Calculated properties

PBE+U predicts that NbMn7O12 (space group Cm, No. 8) has a conventional cell volume of 452.0 Å³ and a number of formula units Z of 2. PBE gives Hf3ZrO8 (space group P-4m2, No. 115) a conventional cell volume of 135.2 Å³, a number of formula units Z of 1 and a volume per atom of 11.27 Å³. HSE06 gives Pt3Cu (space group P63/mmc, No. 194) a conventional cell volume (Z = 2) of 115.6 Å³. r2SCAN+D3(BJ)-ATM gives Cs4SnGeI7Cl5 (space group P1, No. 1) a conventional cell volume of 702.0 Å³, a number of atoms in the cell of 18 and a volume per atom of 39.00 Å³. PBE gives orthorhombic disilver chromate a conventional cell volume (28 atoms) of 407.1 Å³ and a volume per atom of 14.54 Å³. PBEsol gives Hf2ZrWO8 (space group P-4m2, No. 115) a conventional cell volume of 127.3 Å³, a number of atoms in the cell of 12 and a volume per atom of 10.61 Å³. vdW-DF2 gives Hf3Ti3Fe4Ni2 (space group I4/mmm, No. 139) a conventional cell volume of 365.2 Å³ and a number of formula units Z of 2. r2SCAN+rVV10 gives KTi2OTe2 (space group P4/mmm) a conventional cell volume (Z = 1) of 139.4 Å³. PBEsol gives Cr3Al (space group Pm-3n, No. 223) a conventional cell volume of 93.85 Å³, a number of atoms in the cell of 8 and a volume per atom of 11.73 Å³. MACE-MPA-0 (machine-learned potential) gives DyCuNiGe2 (space group I-4m2, No. 119) a conventional cell volume of 165.4 Å³ and a number of atoms in the cell of 10. r2SCAN+rVV10 predicts that defect chalcopyrite zinc selenogallate has a conventional cell volume (Z = 2) of 332.1 Å³. vdW-DF3-opt2 predicts that LiCuC2 (space group P4/mmm) has a conventional cell volume of 53.61 Å³ and a number of atoms in the cell of 4. SevenNet-0 (machine-learned potential) predicts that L10 iron palladium has a conventional cell volume (2 atoms) of 27.58 Å³. r2SCAN predicts that Ba2Zn3Al (space group Fmmm) has a conventional cell volume of 1411 Å³ and a number of atoms in the cell of 48. CHGNet 0.3.0 (machine-learned potential) predicts that MgZn5Se3Te3 (space group P3m1, No. 156) has a conventional cell volume of 326.0 Å³, a number of formula units Z of 1 and a volume per atom of 27.17 Å³. r2SCAN+rVV10 gives ordered W0.75Mo0.25Te2 (space group P-6m2, No. 187) a conventional cell volume (12 atoms) of 308.3 Å³.